Computed values

* CsAlSeS [Ama2]: rev-vdW-DF2 volume 36.4 Å³ per atom